Formula & Space group & System & Method & Remark & Result \\
\hline
Ti$_{10}$Ga$_6$N & P$\bar{3}$1m & - & r2SCAN & - & N 2p orbital occupancy per atom 4.2; occupied N 2p band center relative to the Fermi level -4.89 eV \\
Na$_4$AlV$_3$O$_8$ & C2/m & - & r2SCAN+U & - & magnetization 0.14 T \\
Rh$_2$ZnGe & P4/mmm & - & MACE-MPA-0 (machine-learned potential) & - & c$_{44}$ 54.13 GPa; polycrystalline Poisson's ratio ν (Hill average) 0.358; longitudinal wave speed c$_L$ in a polycrystal 4.919 km/s; transverse sound velocity v$_t$ of the polycrystalline aggregate 2.313 km/s; Debye temperature from elastic constants 322.6 K \\
NaNpW2O8 & I-4 & 237Np Mössbauer spectrum & r2SCAN & - & Np isomer shift relative to NpAl$_2$ 31 mm/s \\
Zr2Se & Pnnm & at 600 K & r2SCAN & - & cutoff frequency for 50% of the phonon heat transport 69 1/cm; cutoff frequency for 90% of the phonon heat transport 143 1/cm \\
Mn$_3$Co$_2$ & R$\bar{3}$m & (10$\bar{1}$4)-oriented surface & r2SCAN & - & WF 3.96 eV \\
BaMg$_5$Au$_2$ & Immm & - & MACE-MPA-0 (machine-learned potential) & - & lowest zone-centre optic mode frequency (negative when imaginary) 55.07 1/cm \\
In$_2$TiO$_3$ & Pnma & - & r2SCAN+U & - & m$_e$* (DOS) 0.88 m₀; N$_C$ (300 K) 2.1e+19 per cm³; energy separation between the two lowest conduction bands 0.26 eV; hole mass 2.0 m₀; valence-band density-of-states effective mass 5.5 m₀; N$_v$ at 300 K 3.3e+20 per cm³ \\
Mg3IrAg2 & Cmmm & - & r2SCAN & - & ħω_p 5.47 eV; square root of the mean-square Fermi velocity 7.87 ×10⁵ m/s; ρ$_0$ × λ 13.9 ×10⁻¹⁶ Ω m²; lowest Drude plasma frequency 5.35 eV; maximum plasma energy ħω_p 5.59 eV; electrical resistivity times electron mean free path (ρ·λ) for transport along the best axis 13.0 ×10⁻¹⁶ Ω m² \\
amorphous Si64Al27Ti9 oxide & - & - & r2SCAN & a learned potential made the glass & low-frequency dielectric constant 5.083 \\
ZrNi$_9$In$_2$ & R$\bar{3}$m & neutral nickel-site vacancy, site 3b at 0 0 0.5, Ni-rich & r2SCAN & - & defect formation energy (no ionic relaxation) 0.90 eV; net moment change 0.6 Bohr magnetons \\
Mg2CdZn2Se5 & Imm2 & - & r2SCAN+rVV10 & - & E$_{form}$ -1.04 eV per atom \\
ZrV$_5$ & P2/m & - & LDA & - & average DOS within approximately ±0.4 eV of the Fermi level 1.666 states/eV per atom \\
GeAsSe(001)/LiZnN(110) & - & - & r2SCAN+rVV10 & - & interfacial work of separation 0.392 J m⁻²; shortest nearest-neighbor distance across the interface 2.61 Å; interface dipole potential 0.220 eV \\
Rb$_4$AgPu$_3$S$_8$ & R$\bar{3}$m & - & r2SCAN+rVV10 & - & Pu–S nearest-neighbor distance 2.73 Å; Ag–S nearest-neighbor distance 2.86 Å; Rb–S nearest-neighbor distance 3.23 Å \\
AuAlSn & C2/m & - & r2SCAN & - & Au 5d partial density of states at the Fermi level per eV per Au atom 0.051; Al 3p partial density of states at the Fermi level per eV per Al atom 0.22; Sn 5s partial density of states at the Fermi level per eV per Sn atom 0.056; Sn 5p partial density of states at the Fermi level per eV per Sn atom 0.40 \\